Compound & Symmetry & Case & Functional & Median speed (heat carriers along the worst direction) [km/s] & Median lifetime (heat carriers along the worst direction) [ps] \\
\hline
UVO$_5$ (uranium vanadium oxide) & #57 & 300 K & r²SCAN+U & 2.0 & 8.7 \\